1. vanadium gallium carbide (V₄GaC₂) [Cmcm, #63]: r2SCAN K_0 217 GPa